DFT results

Within SevenNet-0 (machine-learned potential), Hf6RhPb2 in P-62m is found to have a unit cell volume of 195.4 Å³, a number of atoms in the cell of 9 and a volume per atom of 21.72 Å³.
AsOBr in #14 was studied in r2SCAN+D4, where its volume of the conventional unit cell (Z = 4) equals 290.9 Å³.
Zn6SSe4Te in #156 was studied in PBEsol, where its unit cell volume equals 273.3 Å³ and its number of formula units Z equals 1.
SrY4Ga5 in Cmcm was studied in r2SCAN+rVV10, where its unit cell volume equals 996.8 Å³, its number of atoms in the cell equals 40 and its volume per atom equals 24.92 Å³.
Within MACE-MPA-0 (machine-learned potential), Al4P3As in #38 is found to have a unit cell volume of 340.3 Å³, a number of formula units Z of 2 and a volume per atom of 21.27 Å³.
RuAl2Co in Fm-3m was studied in PBEsol, where its unit cell volume equals 196.3 Å³ and its number of formula units Z equals 4.
Within r2SCAN, MgRhSi in #62 is found to have a conventional cell volume (Z = 4) of 183.7 Å³.
Mg6GaSn in #38 was studied in LDA, where its conventional cell volume equals 343.4 Å³, its number of atoms in the cell equals 16 and its volume per atom equals 21.46 Å³.
Within PBEsol, ScZr3C in #221 is found to have a volume of the conventional unit cell of 96.48 Å³, a number of atoms in the cell of 5 and a volume per atom of 19.30 Å³.
Fr2NbSeCl5 in #107 was studied in PET-MAD-S 1.6 (machine-learned potential), where its unit cell volume equals 572.5 Å³ and its number of atoms in the cell equals 18.
Cs3Na3Bi2 in P3m1 was studied in MACE-MPA-0 (machine-learned potential), where its cell volume V equals 386.9 Å³ and its number of formula units Z equals 1.
cubic K3Sb in #225 was studied in SevenNet-l3i5 (machine-learned potential), where its conventional cell volume equals 632.0 Å³ and its number of formula units Z equals 4.